Calculated properties

ErPdP (space group Pnma, #62) | r2SCAN with spin–orbit coupling (remark: The undoped crystal's own electrons and holes change the coefficient by 10 μV/K or more up to 10¹⁹ per cm³ at 300 K, up to 10²⁰ at 600 K and up to 10²⁰ at 900 K, and the second set's often at heavier doping and lower temperature too. Those values, of which some even have their sign reversed, hang on the overlap, and on giving electrons and holes the same relaxation time. r2SCAN can close a real gap. In the DFT code and without spin-orbit coupling, HSE06 gives these bands no gap) | undoped conductivity over relaxation time (300 K) 4.1 ×10¹⁸ per Ω m s | undoped conductivity over relaxation time (600 K) 9.4 ×10¹⁸ per Ω m s | undoped conductivity over relaxation time (900 K) 15 ×10¹⁸ per Ω m s
GaAlTe3 (space group Cc, #9) | r2SCAN with spin–orbit coupling (remark: The undoped crystal's own electrons and holes change the coefficient by 10 μV/K or more up to 10¹⁸ per cm³ at 900 K, and the second set's often at heavier doping and lower temperature too. Those values hang on the gap, and on giving electrons and holes the same relaxation time. r2SCAN usually makes a gap too narrow. HSE06 gives these bands a gap of 1.23 eV) | undoped conductivity over relaxation time (600 K) 0.0011 ×10¹⁸ per Ω m s | undoped conductivity over relaxation time (900 K) 0.033 ×10¹⁸ per Ω m s
Tl2HgSnSe4 (space group I-42m, #121) | HSE06 with spin–orbit coupling | undoped conductivity over relaxation time (a, 600 K) 0.00057 ×10¹⁸ per Ω m s | undoped conductivity over relaxation time (a, 900 K) 0.020 ×10¹⁸ per Ω m s | undoped conductivity over relaxation time (c, 600 K) 0.00034 ×10¹⁸ per Ω m s | undoped conductivity over relaxation time (c, 900 K) 0.015 ×10¹⁸ per Ω m s
SrCaZnSb2 (space group Cmc2_1, #36) | r2SCAN with spin–orbit coupling (remark: The undoped crystal's own electrons and holes change the coefficient by 10 μV/K or more up to 10¹⁹ per cm³ at 600 K and up to 10¹⁹ at 900 K, and the second set's often at heavier doping and lower temperature too. Those values, of which some even have their sign reversed, hang on the gap, and on giving electrons and holes the same relaxation time. r2SCAN usually makes a gap too narrow. HSE06 gives these bands a gap of 0.42 eV) | undoped conductivity over relaxation time (300 K) 0.0060 ×10¹⁸ per Ω m s | undoped conductivity over relaxation time (600 K) 0.22 ×10¹⁸ per Ω m s | undoped conductivity over relaxation time (900 K) 0.95 ×10¹⁸ per Ω m s
LaMgSn2 (space group I-42m, #121) | HSE06 with spin–orbit coupling | undoped conductivity over relaxation time (300 K) 67 ×10¹⁸ per Ω m s | undoped conductivity over relaxation time (600 K) 69 ×10¹⁸ per Ω m s | undoped conductivity over relaxation time (900 K) 72 ×10¹⁸ per Ω m s
Cu2CdO4 (space group I41/a) | HSE06 with spin–orbit coupling | undoped conductivity over relaxation time (a, 900 K) 0.00020 ×10¹⁸ per Ω m s | undoped conductivity over relaxation time (c, 900 K) 0.00013 ×10¹⁸ per Ω m s
orthorhombic palladium diselenide | HSE06 with spin–orbit coupling | undoped conductivity over relaxation time (c, 300 K) 8.3e-05 ×10¹⁸ per Ω m s | undoped conductivity over relaxation time (c, 600 K) 0.051 ×10¹⁸ per Ω m s | undoped conductivity over relaxation time (c, 900 K) 0.55 ×10¹⁸ per Ω m s
KTl (space group P6_3/mmc, #194) | r2SCAN with spin–orbit coupling (remark: The undoped crystal's own electrons and holes change the coefficient by 10 μV/K or more up to 10²⁰ per cm³ at 300 K, up to 10²⁰ at 600 K and up to 10²⁰ at 900 K, and the second set's often at heavier doping and lower temperature too. Those values, of which some even have their sign reversed, hang on the overlap, and on giving electrons and holes the same relaxation time. r2SCAN can close a real gap) | undoped conductivity over relaxation time (a, 300 K) 4.4 ×10¹⁸ per Ω m s | undoped conductivity over relaxation time (a, 600 K) 11 ×10¹⁸ per Ω m s | undoped conductivity over relaxation time (a, 900 K) 18 ×10¹⁸ per Ω m s | undoped conductivity over relaxation time (c, 300 K) 0.55 ×10¹⁸ per Ω m s | undoped conductivity over relaxation time (c, 600 K) 2.4 ×10¹⁸ per Ω m s | undoped conductivity over relaxation time (c, 900 K) 6.3 ×10¹⁸ per Ω m s
ZrAl3-type Pd3Tl (space group I4/mmm) | r2SCAN with spin–orbit coupling (remark: The undoped crystal's own electrons and holes change the coefficient by 10 μV/K or more up to 10²¹ per cm³ at 300 K, up to 10²¹ at 600 K and up to 10²¹ at 900 K, and the second set's often at heavier doping and lower temperature too. Those values, of which some even have their sign reversed, hang on the overlap, and on giving electrons and holes the same relaxation time) | undoped conductivity over relaxation time (a, 300 K) 130 ×10¹⁸ per Ω m s | undoped conductivity over relaxation time (a, 600 K) 130 ×10¹⁸ per Ω m s | undoped conductivity over relaxation time (a, 900 K) 140 ×10¹⁸ per Ω m s | undoped conductivity over relaxation time (c, 300 K) 110 ×10¹⁸ per Ω m s | undoped conductivity over relaxation time (c, 600 K) 100 ×10¹⁸ per Ω m s | undoped conductivity over relaxation time (c, 900 K) 110 ×10¹⁸ per Ω m s
Fe3Al2Si4 (space group Cmcm) | r2SCAN with spin–orbit coupling (remark: The undoped crystal's own electrons and holes change the coefficient by 10 μV/K or more up to 10²¹ per cm³ at 300 K, up to 10²¹ at 600 K and up to 10²¹ at 900 K, and the second set's often at heavier doping and lower temperature too. Those values hang on the overlap, and on giving electrons and holes the same relaxation time) | undoped conductivity over relaxation time (c, 300 K) 22 ×10¹⁸ per Ω m s | undoped conductivity over relaxation time (c, 600 K) 23 ×10¹⁸ per Ω m s | undoped conductivity over relaxation time (c, 900 K) 25 ×10¹⁸ per Ω m s
SrYScTe4 (space group P2/m, #10) | r2SCAN with spin–orbit coupling (remark: The undoped crystal's own electrons and holes change the coefficient by 10 μV/K or more up to 10¹⁸ per cm³ at 600 K and up to 10¹⁹ at 900 K, and the second set's often at heavier doping and lower temperature too. Those values hang on the gap, and on giving electrons and holes the same relaxation time. r2SCAN usually makes a gap too narrow. HSE06 gives these bands a gap of 0.73 eV) | undoped conductivity over relaxation time (third, 300 K) 0.00035 ×10¹⁸ per Ω m s | undoped conductivity over relaxation time (third, 600 K) 0.042 ×10¹⁸ per Ω m s | undoped conductivity over relaxation time (third, 900 K) 0.27 ×10¹⁸ per Ω m s
Cu2HgSiTe2S2 (space group C2, #5) | HSE06 with spin–orbit coupling | undoped conductivity over relaxation time (best conducting, 600 K) 0.00031 ×10¹⁸ per Ω m s | undoped conductivity over relaxation time (best conducting, 900 K) 0.014 ×10¹⁸ per Ω m s | undoped conductivity over relaxation time (second, 600 K) 0.00027 ×10¹⁸ per Ω m s | undoped conductivity over relaxation time (second, 900 K) 0.013 ×10¹⁸ per Ω m s | undoped conductivity over relaxation time (third, 600 K) 0.00017 ×10¹⁸ per Ω m s | undoped conductivity over relaxation time (third, 900 K) 0.0079 ×10¹⁸ per Ω m s
silver monoxide (space group I4_1/a, #88) | r2SCAN with spin–orbit coupling (remark: The undoped crystal's own electrons and holes change the coefficient by 10 μV/K or more up to 10¹⁹ per cm³ at 300 K, up to 10²⁰ at 600 K and up to 10²¹ at 900 K, and the second set's often at heavier doping and lower temperature too. Those values, of which some even have their sign reversed, hang on the gap, and on giving electrons and holes the same relaxation time. r2SCAN usually makes a gap too narrow. HSE06 gives these bands a gap of 0.89 eV) | undoped conductivity over relaxation time (300 K) 0.096 ×10¹⁸ per Ω m s | undoped conductivity over relaxation time (600 K) 2.2 ×10¹⁸ per Ω m s | undoped conductivity over relaxation time (900 K) 7.2 ×10¹⁸ per Ω m s
SnP4 (space group P2_1/c, #14) | r2SCAN with spin–orbit coupling (remark: The undoped crystal's own electrons and holes change the coefficient by 10 μV/K or more up to 10²⁰ per cm³ at 300 K, up to 10²⁰ at 600 K and up to 10²¹ at 900 K, and the second set's often at heavier doping and lower temperature too. Those values, of which some even have their sign reversed, hang on the overlap, and on giving electrons and holes the same relaxation time. r2SCAN can close a real gap. HSE06 gives these bands no gap) | undoped conductivity over relaxation time (300 K) 38 ×10¹⁸ per Ω m s | undoped conductivity over relaxation time (600 K) 46 ×10¹⁸ per Ω m s | undoped conductivity over relaxation time (900 K) 56 ×10¹⁸ per Ω m s
Ba2Cu2HfS5 (space group C2/m) | r2SCAN with spin–orbit coupling (remark: The undoped crystal's own electrons and holes change the coefficient by 10 μV/K or more up to 10¹⁹ per cm³ at 600 K and up to 10²⁰ at 900 K, and the second set's often at heavier doping and lower temperature too. Those values, of which some even have their sign reversed, hang on the gap, and on giving electrons and holes the same relaxation time. r2SCAN usually makes a gap too narrow. HSE06 gives these bands a gap of 1.07 eV) | undoped conductivity over relaxation time (best conducting, 300 K) 0.0011 ×10¹⁸ per Ω m s | undoped conductivity over relaxation time (best conducting, 600 K) 0.17 ×10¹⁸ per Ω m s | undoped conductivity over relaxation time (best conducting, 900 K) 1.2 ×10¹⁸ per Ω m s | undoped conductivity over relaxation time (second, 300 K) 0.00042 ×10¹⁸ per Ω m s | undoped conductivity over relaxation time (second, 600 K) 0.060 ×10¹⁸ per Ω m s | undoped conductivity over relaxation time (second, 900 K) 0.39 ×10¹⁸ per Ω m s
LiLa4CuO8 (space group Cmmm, #65) | r2SCAN with spin–orbit coupling (remark: The undoped crystal's own electrons and holes change the coefficient by 10 μV/K or more up to 10¹⁹ per cm³ at 900 K, and the second set's often at heavier doping and lower temperature too. Those values hang on the gap, and on giving electrons and holes the same relaxation time. r2SCAN usually makes a gap too narrow. HSE06 gives these bands a gap of 2.64 eV) | undoped conductivity over relaxation time (a, 600 K) 0.00020 ×10¹⁸ per Ω m s | undoped conductivity over relaxation time (a, 900 K) 0.012 ×10¹⁸ per Ω m s | undoped conductivity over relaxation time (b, 600 K) 0.00029 ×10¹⁸ per Ω m s | undoped conductivity over relaxation time (b, 900 K) 0.014 ×10¹⁸ per Ω m s | undoped conductivity over relaxation time (c, 600 K) 0.00020 ×10¹⁸ per Ω m s | undoped conductivity over relaxation time (c, 900 K) 0.012 ×10¹⁸ per Ω m s
PbSe2 (space group Pa-3) | r2SCAN with spin–orbit coupling (remark: The undoped crystal's own electrons and holes change the coefficient by 10 μV/K or more up to 10¹⁸ per cm³ at 300 K, up to 10¹⁹ at 600 K and up to 10¹⁹ at 900 K, and the second set's often at heavier doping and lower temperature too. Those values hang on the gap, and on giving electrons and holes the same relaxation time. r2SCAN usually makes a gap too narrow. HSE06 gives these bands a gap of 0.32 eV) | undoped conductivity over relaxation time (300 K) 0.054 ×10¹⁸ per Ω m s | undoped conductivity over relaxation time (600 K) 0.51 ×10¹⁸ per Ω m s | undoped conductivity over relaxation time (900 K) 2.0 ×10¹⁸ per Ω m s
Cs2P3 (space group Fmmm) | r2SCAN with spin–orbit coupling (remark: The undoped crystal's own electrons and holes change the coefficient by 10 μV/K or more up to 10¹⁸ per cm³ at 900 K, and the second set's often at heavier doping and lower temperature too. Those values hang on the gap, and on giving electrons and holes the same relaxation time. r2SCAN usually makes a gap too narrow. HSE06 gives these bands a gap of 1.37 eV) | undoped conductivity over relaxation time (600 K) 0.00018 ×10¹⁸ per Ω m s | undoped conductivity over relaxation time (900 K) 0.010 ×10¹⁸ per Ω m s
In2SnTe (space group I-42d) | HSE06 with spin–orbit coupling | undoped conductivity over relaxation time (300 K) 0.028 ×10¹⁸ per Ω m s | undoped conductivity over relaxation time (600 K) 0.35 ×10¹⁸ per Ω m s | undoped conductivity over relaxation time (900 K) 1.0 ×10¹⁸ per Ω m s
ZrS2 (space group R-3m) | HSE06 with spin–orbit coupling | undoped conductivity over relaxation time (900 K) 0.00099 ×10¹⁸ per Ω m s
FeB-type hafnium monosilicide (space group Pnma, #62) | HSE06 with spin–orbit coupling | undoped conductivity over relaxation time (a, 300 K) 110 ×10¹⁸ per Ω m s | undoped conductivity over relaxation time (a, 600 K) 110 ×10¹⁸ per Ω m s | undoped conductivity over relaxation time (a, 900 K) 120 ×10¹⁸ per Ω m s | undoped conductivity over relaxation time (b, 300 K) 120 ×10¹⁸ per Ω m s | undoped conductivity over relaxation time (b, 600 K) 120 ×10¹⁸ per Ω m s | undoped conductivity over relaxation time (b, 900 K) 140 ×10¹⁸ per Ω m s
CrB-type tantalum monoboride | r2SCAN with spin–orbit coupling (remark: The undoped crystal's own electrons and holes change the coefficient by 10 μV/K or more up to 10²¹ per cm³ at 300 K, up to 10²¹ at 600 K and up to 10²¹ at 900 K, and the second set's often at heavier doping and lower temperature too. Those values, of which some even have their sign reversed, hang on the overlap, and on giving electrons and holes the same relaxation time. r2SCAN can close a real gap. HSE06 gives these bands no gap) | undoped conductivity over relaxation time (300 K) 420 ×10¹⁸ per Ω m s | undoped conductivity over relaxation time (600 K) 420 ×10¹⁸ per Ω m s | undoped conductivity over relaxation time (900 K) 420 ×10¹⁸ per Ω m s
AuAlTe (space group C2/m, #12) | HSE06 with spin–orbit coupling | undoped conductivity over relaxation time (third, 300 K) 33 ×10¹⁸ per Ω m s | undoped conductivity over relaxation time (third, 600 K) 34 ×10¹⁸ per Ω m s | undoped conductivity over relaxation time (third, 900 K) 37 ×10¹⁸ per Ω m s
LiLaGe2 (space group Pnma, #62) | r2SCAN with spin–orbit coupling (remark: The undoped crystal's own electrons and holes change the coefficient by 10 μV/K or more up to 10²¹ per cm³ at 300 K, up to 10²¹ at 600 K and up to 10²¹ at 900 K, and the second set's often at heavier doping and lower temperature too. Those values, of which some even have their sign reversed, hang on the overlap, and on giving electrons and holes the same relaxation time. r2SCAN can close a real gap. HSE06 gives these bands no gap) | undoped conductivity over relaxation time (300 K) 81 ×10¹⁸ per Ω m s | undoped conductivity over relaxation time (600 K) 82 ×10¹⁸ per Ω m s | undoped conductivity over relaxation time (900 K) 84 ×10¹⁸ per Ω m s